{"compound": "Bi4Te3Se3", "space_group": "Cm", "method": "r2SCAN+rVV10 and r2SCAN", "electron Frohlich coupling": 0.365, "electron polaron binding [meV]": 6.1, "electron polaron mass [m_e]": 0.14, "hole Frohlich coupling": 0.443, "hole polaron binding [meV]": 7.5, "hole polaron mass [m_e]": 0.22}
{"compound": "beta-CaB4O7", "method": "r²SCAN", "electron Frohlich coupling": 5.18, "electron polaron binding [meV]": 430, "hole Frohlich coupling": 7.54, "mean longitudinal polar phonon [meV]": 77}
{"compound": "Tl2ZrS3", "space_group": "P2_1/m", "method": "r2SCAN+rVV10 and r2SCAN", "electron Frohlich coupling": 2.04, "electron polaron binding [meV]": 58, "hole Frohlich coupling": 1.26, "hole polaron binding [meV]": 37, "hole polaron mass [m_e]": 0.54, "mean longitudinal polar phonon [meV]": 28}
{"compound": "YCuMgSe3", "space_group": "P2_1/m", "method": "r²SCAN", "electron Frohlich coupling": 1.09, "electron polaron binding [meV]": 32, "electron polaron mass [m_e]": 0.53, "hole Frohlich coupling": 1.88, "hole polaron binding [meV]": 56, "hole polaron mass [m_e]": 1.4}